According to r²SCAN+U, triclinic NaMnSbO3 (space group P-1) has a volume of the unit cell of 183.4 Å³ and a number of formula units Z of 2. According to PET-OMat-S+D3(BJ) (machine-learned potential), monoclinic GaAl3InBAs6 (space group Cm) has a unit cell volume of 528.8 Å³, a number of atoms in the cell of 24 and a volume per atom of 22.03 Å³. According to MACE-MPA-0 (machine-learned potential), Ir4MgZnAl2 (space group I4/mmm) has a unit-cell volume of 224.0 Å³ and a number of formula units Z of 2. At the r²SCAN level, Li4NiH4 (space group P42/n) shows a cell volume (18 atoms) of 151.0 Å³ and a volume per atom of 8.390 Å³. At the r²SCAN+D3(BJ) level, monoclinic In3GaSe2S2 (space group Cm) shows a unit cell volume of 395.2 Å³ and a number of formula units Z of 2. At the HSE06 level, monoclinic Mg3SeS2 (space group Cc) shows a unit cell volume of 572.4 Å³, a number of formula units Z of 4 and a volume per atom of 23.85 Å³. At the GGA-PBEsol level, cubic Ta (space group Pm-3n) shows a conventional cell volume of 144.9 Å³ and a number of atoms in the cell of 8. According to N12, monoclinic Ga4SbAs3 (space group Cm) has a cell volume of 384.0 Å³ and a number of formula units Z of 2. According to OFR2, monoclinic CaAlSiN3 (space group Cc) has a cell volume of 281.0 Å³, a number of atoms in the cell of 24 and a volume per atom of 11.71 Å³. At the r²SCAN level, orthorhombic Nb2O2(SO4)3 (space group Pna21) shows a volume of the conventional unit cell of 1029 Å³ and a number of formula units Z of 4. At the AM05 level, CdZn5O6 (space group Cm) shows a unit-cell volume of 299.9 Å³ and a number of atoms in the cell of 24. According to EAM (force field), rhombohedral NiAgCu2 (space group R-3m) has a volume of the conventional unit cell (hexagonal axes, Z = 3) of 160.4 Å³ and a volume per atom of 13.36 Å³.